{"compound": "Sc2GaAlSe6", "space_group": "Cm, No. 8", "method": "GGA-PBEsol", "unit cell volume [Å³]": 455.0, "number of atoms in the cell": 20}
{"compound": "Ta3RuVN5", "space_group": "P3m1", "method": "GGA-PBEsol", "unit cell volume (Z = 1) [Å³]": 101.5, "volume per atom [Å³]": 10.15}
{"compound": "Li2Ag5", "space_group": "C2/m, No. 12", "method": "GGA-PBE", "cell volume V (Z = 2) [Å³]": 239.8, "volume per atom [Å³]": 17.13}
{"compound": "WFeB2", "space_group": "Pnma, No. 62", "method": "PET-OMat-S (machine-learned potential)", "unit cell volume [Å³]": 147.7, "number of atoms in the cell": 16}
{"compound": "SrPbF4", "space_group": "P4/mmm", "method": "r²SCAN+rVV10", "unit-cell volume (Z = 1) [Å³]": 99.00}
{"compound": "YScNi2B2C2", "space_group": "P4mm, No. 99", "method": "r²SCAN", "unit-cell volume (Z = 1) [Å³]": 90.96}
{"compound": "CsCl-type YAl", "method": "r²SCAN", "cell volume (Z = 1) [Å³]": 46.72, "volume per atom [Å³]": 23.36}
{"compound": "LaPdGa2Si", "space_group": "I4mm", "method": "rev-vdW-DF2", "volume of the unit cell [Å³]": 197.6, "number of formula units Z": 2}